{"compound": "C₂₁H₁₃CdNO₄", "space_group": "P1̄", "method": "r2SCAN+rVV10", "average N Bader charge [e]": -1.32, "average H Bader charge [e]": 0.08, "average Cd Bader charge [e]": 1.38, "average C Bader charge [e]": 0.19, "average O Bader charge [e]": -1.25}
{"compound": "CN₃TiW₃", "space_group": "P3m1", "method": "vdW-DF3-opt1", "DOS within ~0.2 eV of E_F [states/eV per atom]": 0.441}
{"compound": "PdSbZr", "space_group": "Pnma", "system": "(001)-oriented surface, 4.0 Å thin film", "method": "PBEsol+DMFT", "largest persistent d-electron local moment in the paramagnet [Bohr magnetons]": 0.021, "instantaneous d-shell moment (maximum over sites) [Bohr magnetons]": 0.702, "quasi-particle mass in units of the bare band mass": 1.006}
{"compound": "HgZn4SeTe4", "space_group": "R3m", "method": "Stillinger-Weber (force field)", "Voigt–Reuss–Hill shear modulus [GPa]": 20.15, "VRH Young's modulus [GPa]": 53.71, "c11 [GPa]": 78.05, "c12 [GPa]": 39.36, "c13 [GPa]": 39.29, "c33 [GPa]": 91.34}
{"compound": "triclinic EuMo₆S₈", "method": "r2SCAN", "Eu-5d N(E_F) per eV per Eu atom": 0.13, "Eu-4f N(E_F) per eV per Eu atom": 3.05, "Mo-4d N(E_F) per eV per Mo atom": 0.86, "S-3p N(E_F) per eV per S atom": 0.27}
{"compound": "Ba₄Nb₂O₁₂W", "space_group": "R3m", "system": "electrons as charge carriers", "method": "r2SCAN + spin-orbit coupling", "highest power factor normalised by the relaxation time at 300 K [×10¹⁰ W/(m K² s)]": 6.9, "highest power factor normalised by the relaxation time at 600 K [×10¹⁰ W/(m K² s)]": 22, "highest power factor normalised by the relaxation time at 900 K [×10¹⁰ W/(m K² s)]": 35}
{"compound": "Cu₂SnTe₃", "space_group": "Cm", "method": "PBEsol", "DOS within ~0.4 eV of E_F [states/eV per atom]": 0.241}
{"compound": "BaIn₃Mg", "system": "(100) surface slab, approximately 7 Å thick, with Ga on the outermost In sites", "method": "PBEsol", "mean nearest-neighbour (NN) spacing [angstrom]": 2.922, "thickness between the outermost atoms [angstrom]": 4.849, "distance from a substituent to the closest unsubstituted atom of the slab [angstrom]": 2.700}
{"compound": "MgS₂Zn", "space_group": "R3m", "method": "r2SCAN", "electron effective mass m* [mₑ]": 0.23}
{"compound": "Cu₄PtTa", "space_group": "F4̄3m", "method": "PBEsol", "DOS within ~0.2 eV of E_F [states/eV per atom]": 0.547, "Voigt–Reuss–Hill shear modulus [GPa]": 99.85, "VRH Young's modulus [GPa]": 260.6, "c11 [GPa]": 353.5, "c12 [GPa]": 157.8, "c44 [GPa]": 101.2}
{"compound": "Au₂HgS₃SeSi", "space_group": "Cm", "method": "BEEF-vdW", "remark": "doubtful: it relaxed to a cell whose proportions differ from the given one's by over 8%", "electron effective mass m* [mₑ]": 0.55}
{"compound": "GaPdSc", "space_group": "P6₃/mmc", "method": "r2SCAN", "unscreened plasma frequency [eV]": 5.06, "v_F,rms [×10⁵ m/s]": 6.43, "λ × ρ_0 [×10⁻¹⁶ Ω m²]": 12.7, "lowest plasma frequency ω_p [eV]": 4.51, "max. plasma freq. [eV]": 6.02, "ρ_0λ along the best axis [×10⁻¹⁶ Ω m²]": 9.10}
{"compound": "BaLa2VN4", "space_group": "Cmcm", "method": "r2SCAN", "EFG V_zz (Ba) [×10²¹ V/m²]": 14.2, "η of the EFG at Ba": 0.70, "Ba quadrupolar coupling magnitude [MHz]": 80.9, "maximum barium nuclear quadrupole resonance (NQR) frequency [MHz]": 43.6, "EFG V_zz (La) [×10²¹ V/m²]": -3.51, "η of the EFG at La": 0.82}
{"compound": "BaF₈Sn₂Zn", "space_group": "P1̄", "method": "r2SCAN+rVV10", "Zn quadrupolar coupling magnitude [MHz]": 33.4, "maximum zinc nuclear quadrupole resonance (NQR) frequency [MHz]": 9.81, "EFG V_zz (Sn) [×10²¹ V/m²]": -19.3, "η of the EFG at Sn": 0.06}
{"compound": "AgCl₆Cs₂Ir", "space_group": "Fm3̄m", "system": "(110)-oriented surface, 10.7 Å thin film", "method": "HSE06", "E_vac − E_VBM [eV]": 6.4}
{"compound": "Cu₄Se₄Ti", "space_group": "I4̄2m", "method": "r2SCAN", "average Cu Bader charge [e]": 0.38, "average Ti Bader charge [e]": 1.55, "average Se Bader charge [e]": -0.77}